First-principles data

Zn3Cd3Se3TeS2 in Cm | HSE06 hybrid DFT (remark: doubtful: it includes the strain energy of another functional's geometry) | ΔH_mix relative to CdZnSeTe (R3m) and CdZnSeS (R3m) -1.182 meV atom⁻¹